Simulation summary

formula & symmetry & system & theory & calculated band gap [eV] \\
\hline
C$_6$H$_{14}$N$_2$Te$_{10}$ & P-1 & under uniaxial strain of -1.6% in the [100] direction & HISS+SOC & 1.4 \\
LaLuSbTe & R3m & - & optB86b-vdW & 0.0 \\